At the r2SCAN level, 21H-SiC shows an elastic stiffness C11 of 523 GPa, an elastic stiffness C12 of 110 GPa, an elastic stiffness C13 of 52.1 GPa, an elastic stiffness C33 of 576 GPa, an elastic stiffness C44 of 175 GPa and an elastic stiffness C14 of 7.9 GPa. According to r2SCAN, hexagonal SrZnOTe (space group P6₃mc) has an elastic stiffness C11 of 102 GPa, an elastic stiffness C12 of 44.8 GPa, an elastic stiffness C13 of 26.8 GPa, an elastic stiffness C33 of 75.6 GPa and an elastic stiffness C44 of 24.0 GPa. According to r2SCAN+rVV10, orthorhombic Y₄AsTe₃ (space group Cmmm) has an elastic stiffness C44 of 24.1 GPa, an elastic stiffness C55 of 74.8 GPa and an elastic stiffness C66 of 24.1 GPa. At the r2SCAN level, CdBeSe2 (space group Cm) shows an elastic stiffness C44 of 31.8 GPa, an elastic stiffness C55 of 31.0 GPa, an elastic stiffness C66 of 21.0 GPa, an elastic stiffness C15 of 1.8 GPa, an elastic stiffness C25 of 6.4 GPa and an elastic stiffness C35 of -10.2 GPa. According to r2SCAN+rVV10, monoclinic C₈H₂₄Cl₂N₄ (space group P2₁/c) has an elastic stiffness C11 of 14.5 GPa, an elastic stiffness C12 of 5.8 GPa, an elastic stiffness C13 of 14.5 GPa, an elastic stiffness C22 of 25.6 GPa, an elastic stiffness C23 of 8.4 GPa and an elastic stiffness C33 of 24.2 GPa. According to r2SCAN, orthorhombic La₄Ga₃Al (space group Pmm2) has an elastic stiffness C11 of 92.6 GPa, an elastic stiffness C12 of 25.0 GPa, an elastic stiffness C13 of 27.1 GPa, an elastic stiffness C22 of 80.7 GPa, an elastic stiffness C23 of 32.3 GPa and an elastic stiffness C33 of 80.2 GPa. At the r2SCAN+rVV10 level, Sr3Se2S (space group P-3m1) shows an elastic stiffness C11 of 89.8 GPa, an elastic stiffness C12 of 24.6 GPa, an elastic stiffness C13 of 33.0 GPa, an elastic stiffness C33 of 81.4 GPa, an elastic stiffness C44 of 41.3 GPa and an elastic stiffness C14 of 11.9 GPa. At the r2SCAN+U level, Bi2Fe2Al2O9 (space group Pbam) shows an elastic stiffness C11 of 143 GPa, an elastic stiffness C12 of 72.0 GPa, an elastic stiffness C13 of 59.8 GPa, an elastic stiffness C22 of 170 GPa, an elastic stiffness C23 of 64.3 GPa and an elastic stiffness C33 of 213 GPa. At the r2SCAN level, monoclinic La₈PtAu₂ (space group C2/m) shows an elastic stiffness C11 of 58.0 GPa, an elastic stiffness C12 of 28.6 GPa, an elastic stiffness C13 of 30.9 GPa, an elastic stiffness C22 of 61.2 GPa, an elastic stiffness C23 of 39.0 GPa and an elastic stiffness C33 of 57.8 GPa. According to r2SCAN+rVV10, trigonal ZrW₂O₈ (space group P3̄m1) (remark: elastically unstable) has an elastic stiffness C11 of 103 GPa, an elastic stiffness C12 of 108 GPa, an elastic stiffness C13 of 34.4 GPa, an elastic stiffness C33 of 10.8 GPa, an elastic stiffness C44 of 7.8 GPa and an elastic stiffness C14 of 22.2 GPa. At the r2SCAN+rVV10 level, Cs3AuCl2 (space group Immm) shows an elastic stiffness C11 of 21.9 GPa, an elastic stiffness C12 of 3.3 GPa, an elastic stiffness C13 of 18.0 GPa, an elastic stiffness C22 of 36.2 GPa, an elastic stiffness C23 of 3.4 GPa and an elastic stiffness C33 of 22.7 GPa. According to r2SCAN and PBEsol+U, trigonal Y₆MnSi₂S₁₄ (space group P3) has an elastic stiffness C11 of 126 GPa, an elastic stiffness C12 of 42.2 GPa, an elastic stiffness C13 of 58.1 GPa, an elastic stiffness C33 of 85.8 GPa, an elastic stiffness C44 of 44.9 GPa and an elastic stiffness C14 of 1.9 GPa. According to r2SCAN+U, triclinic Ca₄Fe₉O₁₇ (space group P1) has an elastic stiffness C11 of 236 GPa, an elastic stiffness C12 of 115 GPa, an elastic stiffness C13 of 92.1 GPa, an elastic stiffness C22 of 234 GPa, an elastic stiffness C23 of 93.2 GPa and an elastic stiffness C33 of 238 GPa. According to r2SCAN+U, cubic Ba₂NbWO₆ (space group Fm3̄m) has an elastic stiffness C11 of 335 GPa, an elastic stiffness C12 of 88.8 GPa and an elastic stiffness C44 of 79.2 GPa. According to r2SCAN, monoclinic Hf₅NbC₅ (space group C2/m) has an elastic stiffness C46 of 4.3 GPa. At the r2SCAN level, monoclinic CuPdF₄ (space group Pc) shows an elastic stiffness C11 of 149 GPa, an elastic stiffness C12 of 75.6 GPa, an elastic stiffness C13 of 80.3 GPa, an elastic stiffness C22 of 82.6 GPa, an elastic stiffness C23 of 70.0 GPa and an elastic stiffness C33 of 100 GPa.